{"formula": "rhombohedral Li4MgN2", "sg": "R-3m", "xc": "r²SCAN", "conventional cell volume (hexagonal axes) [Å³]": 390.6, "number of atoms in the cell": 42}
{"formula": "monoclinic InGa5N6", "sg": "Cm", "xc": "GGA-PBEsol", "conventional cell volume [Å³]": 287.8, "number of atoms in the cell": 24}
{"formula": "RbSmCdSe3", "sg": "Cmcm", "xc": "r²SCAN+rVV10", "conventional cell volume (24 atoms) [Å³]": 723.6}
{"formula": "monoclinic Au3Ag7", "sg": "C2/m", "xc": "MACE-MPA-0 (machine-learned potential)", "conventional cell volume [Å³]": 359.3, "number of formula units Z": 2}
{"formula": "hexagonal ZnRh2O5", "sg": "P6_3/mmc", "xc": "r²SCAN", "conventional cell volume (Z = 2) [Å³]": 190.9}
{"formula": "CaCoRu2B2", "sg": "Cmmm", "xc": "GGA-PBE", "conventional cell volume [Å³]": 149.9, "number of formula units Z": 2}
{"formula": "tetragonal AgPt4Zn3", "sg": "I4/mmm", "xc": "MACE-MPA-0 (machine-learned potential)", "conventional cell volume [Å³]": 242.2, "number of atoms in the cell": 16, "volume per atom [Å³]": 15.14}
{"formula": "C4H8Cl4O2Re", "sg": "C2/c", "xc": "r²SCAN+rVV10", "conventional cell volume [Å³]": 1918, "number of atoms in the cell": 152}
{"formula": "monoclinic Sr16MnV7O32", "sg": "C2/m", "xc": "r²SCAN+U", "conventional cell volume [Å³]": 1483, "number of formula units Z": 2}
{"formula": "trigonal SbGa3N2As2", "sg": "P3m1", "xc": "GGA-PBEsol", "conventional cell volume [Å³]": 134.8, "number of atoms in the cell": 8, "volume per atom [Å³]": 16.85}
{"formula": "tetragonal ScCdInC2", "sg": "P-4m2", "xc": "GGA-PBEsol", "conventional cell volume (5 atoms) [Å³]": 83.08}
{"formula": "Zr3CuPtNiAl3", "sg": "P-6", "xc": "MACE-MPA-0 (machine-learned potential)", "conventional cell volume (Z = 1) [Å³]": 151.7, "volume per atom [Å³]": 16.86}
{"formula": "monoclinic AgP2", "sg": "P2_1/c", "xc": "PBE+D3", "conventional cell volume [Å³]": 227.4, "number of atoms in the cell": 12, "volume per atom [Å³]": 18.95}
{"formula": "rhombohedral CrTiF6", "sg": "R-3", "xc": "GGA-PBEsol", "conventional cell volume (hexagonal axes) [Å³]": 304.7, "number of formula units Z": 3, "volume per atom [Å³]": 12.69}
{"formula": "rhombohedral Li4NCl", "sg": "R-3m", "xc": "r²SCAN", "conventional cell volume (hexagonal axes) [Å³]": 225.0, "number of formula units Z": 3, "volume per atom [Å³]": 12.50}
{"formula": "rhombohedral Ag2TaSbO6", "sg": "R-3", "xc": "GGA-PBE", "conventional cell volume (hexagonal axes, Z = 3) [Å³]": 370.1}